DFT results

formula & space group & system & method & remark & result \\
\hline
MgPtZn2 & I4/mmm, #139 & - & DFT-r2SCAN & - & field gradient Vzz (Mg) 2.07 ×10²¹ V/m²; field gradient's asymmetry (Mg) 0.00; quadrupole coupling size (Mg) 9.97 MHz; highest NQR line (Mg) 2.99 MHz; field gradient Vzz (Zn) -3.64 ×10²¹ V/m²; field gradient's asymmetry (Zn) 0.00 \\
YWO4 & Cmmm & (010) surface, ending in O over YWO2, from the bulk band edges & DFT-HSE06 & - & surface ionization energy 5.9 eV \\
Sb4Se3S3 & Pmc21 & Sn on Sb's site, site 2b at 0.5 0.42 0.94 & r2SCAN+rVV10 with HSE06 band edges & further charges may be stable & transition level above valence band (+1/-1) 0.50 eV; transition level below conduction band (+1/-1) 0.99 eV \\
Be3PoTe2 & I-4m2, #119 & temperature: 300 & Boltzmann equation in PET-MAD, on a structure that the potential relaxed and DFT didn't & - & mean lattice thermal conductivity at 300 K by the Boltzmann equation in a learned potential 37.50 W/(m K); lattice thermal conductivity in its best direction at 300 K by the Boltzmann equation in a learned potential 43.00 W/(m K); lattice thermal conductivity in its worst direction at 300 K by the Boltzmann equation in a learned potential 26.50 W/(m K); ratio of the best direction's lattice thermal conductivity to the worst's at 300 K by the Boltzmann equation in a learned potential 1.62; mean lattice thermal conductivity with one isotope of each element at 300 K by the Boltzmann equation in a learned potential 46.90 W/(m K); mean width of the phonons, as a share of their frequency, at 300 K by the Boltzmann equation in a learned potential 0.41 % \\
CaBi2PdO6 & R3, #146 & - & DFT-r2SCAN & - & field gradient Vzz (Ca) 1.66 ×10²¹ V/m²; field gradient's asymmetry (Ca) 0.00; quadrupole coupling size (Ca) 1.64 MHz; highest NQR line (Ca) 0.350 MHz \\
Mg3RhCu2 & P-3m1, #164 & (10-10) slab, 3.8 Å film & BEEF-vdW & - & work function 3.7 eV \\
lutetium thiophosphate & P21/c, #14 & - & r2SCAN+rVV10 and r2SCAN & - & strongest infrared line 606 cm-1; strongest infrared line's intensity 497 km/mol; total infrared intensity 1737 km/mol; highest polar longitudinal frequency 639 cm-1 \\
TlLuBeF6 & P21/m, #11 & - & DFT-r2SCAN & - & electrons per atom (filled shells, Tl 6s) 1.8; band centre from the valence band top (filled shells, Tl 6s) -1.33 eV; electrons per atom (filled shells, Tl 6p) 0.3; band centre from the valence band top (filled shells, Tl 6p) -3.06 eV; electrons per atom (filled shells, Lu 5d) 1.0; band centre from the valence band top (filled shells, Lu 5d) -3.77 eV \\